NaSrInF6 (space group P312); PET-MAD-S 1.6 (machine-learned potential); arithmetic mean of the Voigt and Reuss shear moduli 20.05 GPa; E<sub>Hill</sub> 53.39 GPa; elastic constant C<sub>11</sub> 78.30 GPa; elastic constant C<sub>12</sub> 45.20 GPa; elastic constant C<sub>13</sub> 43.92 GPa; elastic constant C<sub>33</sub> 58.38 GPa
monoclinic HfO<sub>2</sub> (space group P2<sub>1</sub>/c, No. 14), Hf-site Si next to interstitial N; HSE (remark: shallow levels aren't counted); max. stable charge state 5 e
Ca2 N1 (space group R-3m, No. 166); r²SCAN+rVV10; calcium phonon band centre 200 cm^-1; nitrogen phonon band centre 361 cm^-1
monoclinic aluminum niobate (001)/monoclinic Sb<sub>2</sub>AsS<sub>2</sub> (20-1) interface; r²SCAN+rVV10 with HSE06 band edges; valence band step from Sb<sub>2</sub>AsS<sub>2</sub> to AlNbO<sub>4</sub> -3.81 eV; conduction band step from Sb<sub>2</sub>AsS<sub>2</sub> to AlNbO<sub>4</sub> 0.70 eV
TiWSi (space group Pnma); r²SCAN; density of states at the Fermi level with spin-orbit coupling 0.41 per eV per atom; cohesive energy per atom with spin-orbit coupling (SOC) 6.20 eV atom⁻¹
Ag1 Ho1 Te2 (space group P-42<sub>1</sub>m, No. 113); r²SCAN+rVV10 (remark: without LO-TO splitting); ω<sub>max</sub>(Γ) 154 cm^-1
F2 Mg3 O10 S6 Si4 W3 (space group Cm, No. 8); r²SCAN+rVV10; compression modulus 70 GPa
tetragonal Sr<sub>2</sub>MgMoO<sub>6</sub>, Mo monovacancy; r²SCAN with HSE06 band edges (remark: further charges may be stable); zero-phonon line for hole capture in charge state -2 1.94 eV